- Al2SiSe in I-42d: DFT-r2SCAN net moment 0.00 μB/formula unit